Calculated properties

[r2SCAN+rVV10] MgInNpCl6 (P-31c): volume of the conventional unit cell (18 atoms) = 537.3 Å³
[DFT (PBEsol)] bromargyrite (AgBr): unit cell volume = 182.6 Å³, number of atoms in the cell = 8, volume per atom = 22.82 Å³